First-principles data

r²SCAN run on Sm₃NpN₄ (No. 13) finished: electron occupation of the 2p subshell per nitrogen atom = 4.0, mean energy of the filled nitrogen 2p states measured from the Fermi level = -3.15 eV
r2SCAN+U run on MgIn2CrF6 (I4/mmm) finished: electron occupation of the 2p subshell per fluorine atom = 5.7, fluorine 2p band centre (filled states only, valence band top at zero) = -5.98 eV
r²SCAN run on Gd₅Ru₁₉P₁₂ (No. 189) finished: electron occupation of the 3p subshell per phosphorus atom = 3.3, mean energy of the filled phosphorus 3p states measured from the Fermi level = -5.06 eV
r2SCAN+rVV10 run on Rb3CaHg2Br9 (P-3m1) finished: electron occupation of the 4p subshell per rubidium atom = 6.0, rubidium 4p band centre (filled states only, valence band top at zero) = -9.77 eV, electron occupation of the 5d subshell per mercury atom = 10, mercury 5d band centre (filled states only, valence band top at zero) = -5.77 eV, electron occupation of the 4p subshell per bromine atom = 5.7, bromine 4p band centre (filled states only, valence band top at zero) = -1.40 eV
r²SCAN run on Zr₂NbGa (No. 123) finished: electron occupation of the 4d subshell per zirconium atom = 3.1, mean energy of the filled zirconium 4d states measured from the Fermi level = -1.45 eV, electron occupation of the 4d subshell per niobium atom = 4.3, mean energy of the filled niobium 4d states measured from the Fermi level = -1.20 eV, electron occupation of the 4s subshell per gallium atom = 1.1, mean energy of the filled gallium 4s states measured from the Fermi level = -6.54 eV
r2SCAN+rVV10 run on CeGdH2Br4 (P-6m2) finished: electron occupation of the 1s subshell per hydrogen atom = 1.1, hydrogen 1s band centre (filled states only, valence band top at zero) = -3.72 eV, electron occupation of the 4p subshell per bromine atom = 5.3, bromine 4p band centre (filled states only, valence band top at zero) = -3.86 eV
r²SCAN run on NiRh₄Zn₃ (No. 47) finished: electron occupation of the 3d subshell per nickel atom = 8.6, mean energy of the filled nickel 3d states measured from the Fermi level = -2.12 eV, electron occupation of the 4d subshell per rhodium atom = 8.6, mean energy of the filled rhodium 4d states measured from the Fermi level = -2.14 eV, electron occupation of the 3d subshell per zinc atom = 10, mean energy of the filled zinc 3d states measured from the Fermi level = -6.76 eV
r²SCAN run on Ta₂Ga₂Al (No. 15) finished: electron occupation of the 3p subshell per aluminum atom = 2.1, mean energy of the filled aluminum 3p states measured from the Fermi level = -4.74 eV
r2SCAN+rVV10 run on Tl₃NpSn₂Te₆ (No. 12) finished: electron occupation of the 6s subshell per thallium atom = 1.9, mean energy of the filled thallium 6s states measured from the Fermi level = -4.79 eV, electron occupation of the 6p subshell per thallium atom = 1.1, electron occupation of the 6d subshell per neptunium atom = 2.4, electron occupation of the 5f subshell per neptunium atom = 4.0, mean energy of the filled neptunium 5f states measured from the Fermi level = -1.16 eV
r²SCAN run on YbCuAl₂ (No. 166) finished: electron occupation of the 5d subshell per ytterbium atom = 2.0, mean energy of the filled ytterbium 5d states measured from the Fermi level = -2.86 eV, electron occupation of the 4f subshell per ytterbium atom = 13.7, mean energy of the filled ytterbium 4f states measured from the Fermi level = -0.37 eV, electron occupation of the 3d subshell per copper atom = 9.7, mean energy of the filled copper 3d states measured from the Fermi level = -3.57 eV
r²SCAN run on Li₆AlSb₃ (No. 11) finished: electron occupation of the 3p subshell per aluminum atom = 2.1, electron occupation of the 5s subshell per antimony atom = 1.6, antimony 5s band centre (filled states only, valence band top at zero) = -8.94 eV, electron occupation of the 5p subshell per antimony atom = 4.5, antimony 5p band centre (filled states only, valence band top at zero) = -1.92 eV
r²SCAN run on Rb₂Pd₃US₆ (No. 69) finished: electron occupation of the 4p subshell per rubidium atom = 6.0, rubidium 4p band centre (filled states only, valence band top at zero) = -11.29 eV, electron occupation of the 4d subshell per palladium atom = 8.9, palladium 4d band centre (filled states only, valence band top at zero) = -3.27 eV, electron occupation of the 6d subshell per uranium atom = 2.5, electron occupation of the 5f subshell per uranium atom = 2.8
r²SCAN run on Pt₅GaP (No. 123) finished: electron occupation of the 3p subshell per phosphorus atom = 3.5, mean energy of the filled phosphorus 3p states measured from the Fermi level = -6.52 eV
r²SCAN run on ThRu₄B₄ (No. 142) finished: electron occupation of the 2p subshell per boron atom = 2.3, mean energy of the filled boron 2p states measured from the Fermi level = -4.17 eV
r²SCAN run on LaAsS (No. 62) finished: electron occupation of the 5d subshell per lanthanum atom = 1.9, electron occupation of the 4f subshell per lanthanum atom = 0.2, mean energy of the filled lanthanum 4f states measured from the Fermi level = -2.03 eV, electron occupation of the 4s subshell per arsenic atom = 1.7, mean energy of the filled arsenic 4s states measured from the Fermi level = -10.43 eV, electron occupation of the 4p subshell per arsenic atom = 3.4
r²SCAN run on ZrNi4Ir (F-43m) finished: electron occupation of the 4d subshell per zirconium atom = 3.2, mean energy of the filled zirconium 4d states measured from the Fermi level = -2.86 eV, electron occupation of the 3d subshell per nickel atom = 8.8, mean energy of the filled nickel 3d states measured from the Fermi level = -2.04 eV, electron occupation of the 5d subshell per iridium atom = 8.1, mean energy of the filled iridium 5d states measured from the Fermi level = -2.71 eV
r²SCAN run on Ti₂Au₈Zn (No. 12) finished: electron occupation of the 3d subshell per titanium atom = 2.9, mean energy of the filled titanium 3d states measured from the Fermi level = -2.42 eV, electron occupation of the 5d subshell per gold atom = 9.7, mean energy of the filled gold 5d states measured from the Fermi level = -4.95 eV, electron occupation of the 3d subshell per zinc atom = 10, mean energy of the filled zinc 3d states measured from the Fermi level = -7.72 eV
r²SCAN run on Ba₂RhAuGa (No. 129) finished: electron occupation of the 5p subshell per barium atom = 6.0, mean energy of the filled barium 5p states measured from the Fermi level = -14.14 eV, electron occupation of the 4d subshell per rhodium atom = 8.5, mean energy of the filled rhodium 4d states measured from the Fermi level = -2.38 eV, electron occupation of the 5d subshell per gold atom = 9.8, mean energy of the filled gold 5d states measured from the Fermi level = -4.95 eV
r²SCAN run on RuRhPd (No. 129) finished: electron occupation of the 4d subshell per ruthenium atom = 7.1, mean energy of the filled ruthenium 4d states measured from the Fermi level = -3.22 eV, electron occupation of the 4d subshell per rhodium atom = 8.2, mean energy of the filled rhodium 4d states measured from the Fermi level = -2.97 eV, electron occupation of the 4d subshell per palladium atom = 9.2, mean energy of the filled palladium 4d states measured from the Fermi level = -2.85 eV
r2SCAN+rVV10 run on Rb2TaNiSe4 (Fddd) finished: electron occupation of the 4p subshell per rubidium atom = 6.0, rubidium 4p band centre (filled states only, valence band top at zero) = -11.34 eV, electron occupation of the 3d subshell per nickel atom = 8.7, nickel 3d band centre (filled states only, valence band top at zero) = -1.66 eV, electron occupation of the 5d subshell per tantalum atom = 3.9, electron occupation of the 4p subshell per selenium atom = 4.7
r²SCAN run on Sc₃TiN₄ (No. 65) finished: electron occupation of the 3d subshell per scandium atom = 1.5, mean energy of the filled scandium 3d states measured from the Fermi level = -4.01 eV, electron occupation of the 3d subshell per titanium atom = 2.3, mean energy of the filled titanium 3d states measured from the Fermi level = -3.94 eV, electron occupation of the 2p subshell per nitrogen atom = 4.2, mean energy of the filled nitrogen 2p states measured from the Fermi level = -4.19 eV
r²SCAN run on NaEuAg2In4 (Amm2) finished: electron occupation of the 5s subshell per indium atom = 1.2, mean energy of the filled indium 5s states measured from the Fermi level = -5.58 eV, electron occupation of the 5p subshell per indium atom = 2.2, mean energy of the filled indium 5p states measured from the Fermi level = -2.55 eV
r²SCAN run on Pd6AgAu5 (P2/m) finished: electron occupation of the 4d subshell per palladium atom = 9.4, mean energy of the filled palladium 4d states measured from the Fermi level = -2.01 eV, electron occupation of the 4d subshell per silver atom = 9.8, mean energy of the filled silver 4d states measured from the Fermi level = -4.18 eV, electron occupation of the 5d subshell per gold atom = 9.7, mean energy of the filled gold 5d states measured from the Fermi level = -3.99 eV
r2SCAN+rVV10 run on Rb₈PaO₆ (No. 148) finished: electron occupation of the 2p subshell per oxygen atom = 5.1, mean energy of the filled oxygen 2p states measured from the Fermi level = -1.84 eV
r2SCAN+rVV10 run on La4ZnTe3 (Cmmm) finished: electron occupation of the 5d subshell per lanthanum atom = 2.3, mean energy of the filled lanthanum 5d states measured from the Fermi level = -2.20 eV, electron occupation of the 4f subshell per lanthanum atom = 0.1, mean energy of the filled lanthanum 4f states measured from the Fermi level = -2.02 eV, electron occupation of the 3d subshell per zinc atom = 9.9, mean energy of the filled zinc 3d states measured from the Fermi level = -6.97 eV
r2SCAN+rVV10 run on Sn4SiTe6 (Cc) finished: electron occupation of the 5p subshell per tellurium atom = 4.3, tellurium 5p band centre (filled states only, valence band top at zero) = -2.77 eV
r²SCAN run on Rb2AmTa2O7 (I4/mmm) finished: electron occupation of the 5d subshell per tantalum atom = 2.4, mean energy of the filled tantalum 5d states measured from the Fermi level = -6.60 eV, electron occupation of the 2p subshell per oxygen atom = 4.9, mean energy of the filled oxygen 2p states measured from the Fermi level = -5.33 eV
r²SCAN run on Fe₂Pd₉Cu (No. 123) finished: electron occupation of the 3d subshell per iron atom = 6.3, mean energy of the filled iron 3d states measured from the Fermi level = -4.04 eV, electron occupation of the 4d subshell per palladium atom = 9.3, mean energy of the filled palladium 4d states measured from the Fermi level = -2.87 eV, electron occupation of the 3d subshell per copper atom = 9.8, mean energy of the filled copper 3d states measured from the Fermi level = -2.12 eV
r²SCAN run on V3Ir2Pt (Imma) finished: electron occupation of the 3d subshell per vanadium atom = 3.9, mean energy of the filled vanadium 3d states measured from the Fermi level = -2.07 eV, electron occupation of the 5d subshell per iridium atom = 7.9, mean energy of the filled iridium 5d states measured from the Fermi level = -3.55 eV, electron occupation of the 5d subshell per platinum atom = 8.8, mean energy of the filled platinum 5d states measured from the Fermi level = -4.30 eV
r²SCAN run on Ba2Cu2Zn15 (R-3m) finished: electron occupation of the 5p subshell per barium atom = 6.0, mean energy of the filled barium 5p states measured from the Fermi level = -13.16 eV, electron occupation of the 3d subshell per copper atom = 9.8, mean energy of the filled copper 3d states measured from the Fermi level = -2.94 eV, electron occupation of the 3d subshell per zinc atom = 10, mean energy of the filled zinc 3d states measured from the Fermi level = -7.55 eV
r2SCAN+rVV10 run on Na₂In₂GeS₆ (No. 9) finished: electron occupation of the 3p subshell per sulfur atom = 4.7, sulfur 3p band centre (filled states only, valence band top at zero) = -1.61 eV
r2SCAN+rVV10 run on C₁₀H₇Cu₃I₂N₂S (No. 12) finished: electron occupation of the 1s subshell per hydrogen atom = 0.7, hydrogen 1s band centre (filled states only, valence band top at zero) = -6.81 eV, electron occupation of the 3p subshell per sulfur atom = 4.3, sulfur 3p band centre (filled states only, valence band top at zero) = -4.54 eV, electron occupation of the 5p subshell per iodine atom = 5.5, iodine 5p band centre (filled states only, valence band top at zero) = -2.53 eV